MACE-MPA-0 (machine-learned potential) run on tetragonal Ag5NO4Se [P4/nmm, No. 129] finished: elastic modulus C44 = 20.71 GPa, Voigt-Reuss-Hill Poisson ratio ν_VRH = 0.363, longitudinal wave velocity of the polycrystalline aggregate = 3.274 km s⁻¹, polycrystalline shear wave velocity = 1.516 km s⁻¹, Debye temperature (elastic) = 204.2 K
DFT-HSE06 run on AcFeCoSi2 [I-4m2] finished: calculated energy gap = 0.00 eV
HLE16 run on orthorhombic Sr2GeO4 (strontium orthogermanate) [Ama2, No. 40] finished: electron effective mass m* = 0.56 mₑ
full matrix elements in PBEsol, on HSE06's bands run on rhombohedral CaGeF6 [R-3, No. 148] finished: μh from full matrix elements = 0.0 cm² V⁻¹ s⁻¹
DFT-r2SCAN run on tetragonal CeCu2Ge2 (cerium copper germanide) [I4/mmm, No. 139] finished: minimum copper–germanium bond distance d_min = 2.45 Å, minimum cerium–germanium bond distance d_min = 3.19 Å
r2SCAN+rVV10 run on Ir3Si (001)/SrTiN2 (001) finished: minimum interfacial distance = 2.10 Å, interface dipole Δ = 3.59 eV
DFT-r2SCAN run on monoclinic InTaO3 (indium tantalum oxide) [C2/m, No. 12] finished: electron effective mass m* = 0.67 mₑ
DFT-HSE06 run on hexagonal Sr3(BO3)P [P6_3/mmc, No. 194], vacant boron site (Va_B) (remark: further charges may be stable) finished: (+1/−1) transition level below the conduction band = 2.39 eV, (−1/−2) double acceptor level below the conduction band = 1.78 eV, (−2/−3) triple acceptor level above the valence band = 1.48 eV, (−2/−3) triple acceptor level below the conduction band = 1.43 eV
r2SCAN+U run on triclinic Y2HgMn4Te4O24 [P1, No. 1] finished: density = 5.69 g/cm3, decomposition energy (negative if stable) = 1 meV atom⁻¹
r2SCAN+rVV10 run on rhombohedral MgCdTe2 (magnesium cadmium telluride) [R3m, No. 160] finished: ΔEf = -0.77 eV atom⁻¹
DFT-r2SCAN run on tetragonal Ca2LuO2N [I4/mmm, No. 139] finished: net spin moment = 0.00 μ_B/atom
WC run on cubic BaCa3O4 (barium calcium oxide) [Pm-3m, No. 221] finished: ΔEf = -2.74 eV atom⁻¹
r2SCAN+rVV10 run on triclinic Nb3SbS6 [P-1, No. 2] (remark: the magnetic order is undecided) finished: maximum local moment m_max = 0.24 μ_B, Js = 0.00 T, magnitude of the spin polarization at the Fermi level = 0.00 %
DFT-r2SCAN run on tetragonal intermetallic ScIrIn5 [P4/mmm, No. 123] (remark: metallic, and in good metals electrons carry most of the heat) finished: K/G = 2.59, vl = 3.87 km s⁻¹, transverse sound velocity = 1.96 km s⁻¹, mean sound velocity vm = 2.19 km s⁻¹, Debye temp. = 233 K, minimum phonon thermal conductivity = 0.55 W/mK
r2SCAN + SOC run on orthorhombic Ag5VS4F2 [Amm2, No. 38], electron transport (remark: The undoped crystal's own electrons and holes change the coefficient by 10 μV/K or more up to 10¹⁹ per cm³ at 600 K and up to 10²⁰ at 900 K, and the second set's often at heavier doping and lower temperature too. Those values, of which some even have their sign reversed, hang on the gap, and on giving electrons and holes the same relaxation time. r2SCAN usually makes a gap too narrow. HSE06 gives these bands a gap of 1.10 eV) finished: thermopower at 300 K for a doping level of 1e+18 cm⁻³ = -481 μV/K, thermopower at 300 K for a doping level of 1e+19 cm⁻³ = -286 μV/K, thermopower at 300 K for a doping level of 1e+20 cm⁻³ = -119 μV/K, thermopower at 300 K for a doping level of 1e+21 cm⁻³ = -46 μV/K
DFT-r2SCAN run on monoclinic PdAuSe4 (palladium gold selenide) [P2/m, No. 10] finished: Fermi-level DOS projected onto Pd 4d orbitals (per eV per Pd atom) = 0.64, Fermi-level DOS projected onto Au 5d orbitals (per eV per Au atom) = 0.12, Fermi-level DOS projected onto Se 4p orbitals (per eV per Se atom) = 0.41